Computed values

orthorhombic NiEr2BaO5 (space group Immm, #71), T/K = 300 / r2SCAN+U / lattice thermal conductivity (k_L) 3.5 W/m-K / isotopically pure lattice thermal conductivity 3.5 W/m-K / lattice thermal conductivity at a grain size of 100 nm 2.8 W/m-K / thermal diffusivity of the lattice 1.4 mm²/s / C_V 2.59 MJ/(m³ K) / heat-capacity-weighted relative anharmonic linewidth (% of phonon frequency) 4.6
tetragonal IrRhBaSb2 (space group I-4m2, #119) / r2SCAN+rVV10 / mean Bader charge on barium atoms 1.24 e / mean Bader charge on rhodium atoms -0.43 e / mean Bader charge on iridium atoms -0.81 e / mean Bader charge on antimony atoms 0.00 e
tetragonal In2CuAgTe4 (space group I-4, #82) / HSE06 + spin-orbit coupling / undoped Seebeck coefficient at 600 K in the density-of-states scattering model -623 μV K⁻¹ / undoped Seebeck coefficient at 900 K in the density-of-states scattering model -412 μV K⁻¹
AlAsP (P content 37.5%)/InAlP (In content 18.75%) heterojunction, strained to AlAs (001) / HSE06 + spin-orbit coupling / CBO (In0.1875Al0.8125P relative to AlAs0.625P0.375) -0.075 eV / VBO (AlAs0.625P0.375 relative to In0.1875Al0.8125P) 0.177 eV / calculated band gap E_g of AlAs0.625P0.375 1.911 eV / calculated band gap E_g of In0.1875Al0.8125P 2.013 eV
columbite-type zinc metavanadate, T/K = 300 / r2SCAN meta-GGA / lattice thermal conductivity along the a axis within a single 100 nm grain 2.3 W/m-K / intragrain lattice thermal conductivity along b for a grain size of 100 nm 2.0 W/m-K / intragranular κ_lat along the c axis (grain size 100 nm) 3.8 W/m-K
monoclinic Sn3SrSe4 (space group Pm, #6) / r2SCAN+rVV10 / vib. free energy (50 K) 18 meV per atom / vib. free energy (100 K) 11 meV per atom / vib. free energy (200 K) -18 meV per atom / vib. free energy (298 K) -59 meV per atom / vib. free energy (600 K) -229 meV per atom / vib. free energy (1000 K) -514 meV per atom
tetragonal Ru2CaGeSi (space group I4mm, #107) / r2SCAN meta-GGA / per-atom electron population of the occupied Ru(4d) states 7.7 / barycentre of the filled part of the Ru 4d band referenced to the Fermi energy -2.24 eV / per-atom electron population of the occupied Ge(4s) states 1.4 / barycentre of the filled part of the Ge 4s band referenced to the Fermi energy -9.16 eV / per-atom electron population of the occupied Ge(4p) states 2.9 / barycentre of the filled part of the Ge 4p band referenced to the Fermi energy -3.35 eV
tetragonal CaCs2Cl2I2 (space group I4/mmm, #139), uniaxial strain ε = -1.5% along [100] / DFT (PBEsol) / softest optical mode frequency at q = 0 (negative if unstable) 28.97 cm⁻¹ / mean electronic dielectric constant ε_∞ 3.136 / orientationally averaged refractive index in the long-wavelength limit 1.771
tetragonal Al5Ti2Sc (space group I4/mmm, #139), neutral Al vacancy, 2b site (0, 0, 0.5), under Al-rich conditions / r2SCAN meta-GGA / ΔE_f 1.9 eV
orthorhombic Cu6Pt5Ni (space group Immm, #71) / r2SCAN + spin-orbit coupling / net spin magnetization 0.09 T
hexagonal strontium hydroxychloride (space group P6_3mc, #186) / r2SCAN meta-GGA / maximum longitudinal piezoelectric stress coefficient 0.40 C m⁻² / effective d_33 along the optimum direction 9.1 pC/N / highest piezoelectric d constant for shear deformation 14.1 pC/N / hydrostatic charge coefficient d_h (absolute value) 2.1 pC/N / longitudinal g_max 170 mV m/N / highest thickness coupling coefficient k_t² 5.0 %
cubic GaLuF6 (space group Fm-3m, #225) / r2SCAN meta-GGA / average volume per atom 16 Å³/atom
MgGa2Te4 (space group R-3m), at 300 K / r2SCAN+rVV10 / a-axis phonon thermal conductivity κ_ph 6.3 W/m-K / phonon thermal conductivity along b 6.3 W/m-K / c-axis lattice thermal conductivity 1.5 W/m-K
orthorhombic AlCo2 (space group Cmmm, #65) / r2SCAN meta-GGA / shear modulus μ 111 GPa / E-modulus 278 GPa / Poisson coefficient 0.25 / calculated density 7.02 g/cc / bulk modulus 186 GPa / universal elastic anisotropy index 0.73
cinnabar-type mercury selenide (space group P3_221, #154) / r2SCAN+rVV10 / enthalpy of formation -0.3 eV per atom [experiment: HgSe (F-43m): formation enthalpy -59.5 kJ/mol (298 K)]
1T-HfS2 (space group P-3m1), N on S's site / r2SCAN+rVV10 with HSE06 band edges / transition level ε(0/-) measured from the VBM 0.03 eV / transition level ε(0/-) measured down from the CBM 1.83 eV